Computed values

* paramontroseite VO₂ (Pnma, No. 62), temperature: 300: r2SCAN+U r2SCAN+U BTE 4ph share of heat-carrying phonon scattering at T = 300 K 5.6 %, Λ50 (r2SCAN+U phonon BTE, 300 K) 42.0 nm